DFT results

With TM, we obtain for LaTlInAsSe4 (space group P2/m, no. 10) a conventional cell volume of 224.0 Å³ and a number of atoms in the cell of 8. With r2SCAN+U, we obtain for Mg2VO3 (space group Fddd) a cell volume of 916.8 Å³ and a number of atoms in the cell of 96. With HSE12, we obtain for BaMn2Al2 (space group I4/mmm, no. 139) a volume of the unit cell (Z = 2) of 255.6 Å³. With PBEsol, we obtain for Au12ZnCu3 (space group Im-3m) a volume of the conventional unit cell (Z = 2) of 506.0 Å³ and a volume per atom of 15.81 Å³. With PET-OMat-S (machine-learned potential), we obtain for MgZn2-type TiZn2 a volume of the unit cell (Z = 4) of 182.4 Å³. Calculations on HfSeCl2 (space group R3m) with LDA yield a unit cell volume (hexagonal axes, Z = 3) of 228.2 Å³. With r2SCAN, we obtain for UFe4Al8 (space group I4/mmm, no. 139) a volume of the conventional unit cell of 382.5 Å³ and a number of atoms in the cell of 26. With r2SCAN+rVV10, we obtain for Cd4Te3S (space group Pmm2, no. 25) a cell volume V (8 atoms) of 255.4 Å³. Calculations on BaSn2P2 (space group R-3m, no. 166) with r2SCAN yield a volume of the conventional unit cell (hexagonal axes, 15 atoms) of 418.1 Å³. Calculations on O2F2 (space group C2, no. 5) with HSEsol yield a cell volume of 161.6 Å³ and a number of atoms in the cell of 8. With PBEsol, we obtain for R-Nb2O5 a unit cell volume (14 atoms) of 194.6 Å³. Calculations on C14H13NO5 (space group P-1, no. 2) with r2SCAN+rVV10 yield a unit-cell volume (Z = 2) of 597.3 Å³. With PET-OMat-S (machine-learned potential), we obtain for LaFeGe3 (space group I4mm, no. 107) a conventional cell volume of 191.4 Å³ and a number of atoms in the cell of 10. Calculations on Ag2CdSiSSe3 (space group Cm, no. 8) with GAM yield a unit-cell volume of 432.5 Å³, a number of atoms in the cell of 16 and a volume per atom of 27.03 Å³. With r2SCAN, we obtain for Au2ZrGa (space group Fm-3m, no. 225) a volume of the unit cell (Z = 4) of 289.9 Å³. Calculations on LuSc4 (space group I4/mmm, no. 139) with PBEsol yield a unit cell volume (10 atoms) of 242.9 Å³. With r2SCAN+rVV10, we obtain for CrTh2N3 (space group Immm, no. 71) a unit cell volume (Z = 2) of 174.4 Å³ and a volume per atom of 14.53 Å³. Calculations on CaZnAl2 (space group R-3m, no. 166) with r2SCAN yield a conventional cell volume (hexagonal axes) of 264.1 Å³ and a number of formula units Z of 3. Calculations on LaAu4Pd (space group F-43m, no. 216) with PBEsol yield a unit cell volume (24 atoms) of 464.5 Å³. With PBEsol, we obtain for CdAgZn (space group P-6m2, no. 187) a cell volume of 50.88 Å³ and a number of formula units Z of 1. Calculations on Ga3InAlN5 (space group R3m, no. 160) with r2SCAN yield a unit-cell volume (hexagonal axes, 30 atoms) of 294.6 Å³ and a volume per atom of 9.820 Å³. With SG4, we obtain for Y2S (space group P4/nmm, no. 129) a cell volume (6 atoms) of 149.8 Å³. Calculations on antiperovskite Mn3ZnN with LDA yield a unit cell volume (5 atoms) of 50.59 Å³. With PBEsol, we obtain for InGa4P2Sb3 (space group R3m, no. 160) a unit-cell volume (hexagonal axes) of 784.5 Å³ and a number of formula units Z of 3. Calculations on rock-salt ZrN (space group Fm-3m) with PBEsol yield a unit cell volume (Z = 4) of 94.46 Å³. Calculations on LiAgNaTaTe4 (space group P222, no. 16) with PET-OMAD-S (machine-learned potential) yield a cell volume of 311.8 Å³, a number of formula units Z of 1 and a volume per atom of 38.97 Å³. Calculations on InGaAl2O6 (space group R3, no. 146) with revPBE+D3(BJ) yield a cell volume (hexagonal axes, 30 atoms) of 297.2 Å³ and a volume per atom of 9.906 Å³. Calculations on WCo2 (space group P-3m1, no. 164) with PBEsol yield a volume of the unit cell (3 atoms) of 37.20 Å³. With MS-B86bl, we obtain for TiAl (space group P63/mmc, no. 194) a unit cell volume of 67.32 Å³ and a number of formula units Z of 2. Calculations on Ge2SSe (space group P1) with r2SCAN+rVV10 yield a cell volume of 359.9 Å³ and a number of formula units Z of 4. With LAK, we obtain for WNbVMoO10 (space group Pmm2, no. 25) a cell volume V of 197.9 Å³, a number of atoms in the cell of 14 and a volume per atom of 14.13 Å³. Calculations on Mn3MoO6 (space group R3, no. 146) with r2SCAN+U yield a volume of the unit cell (hexagonal axes, 30 atoms) of 341.1 Å³ and a volume per atom of 11.37 Å³.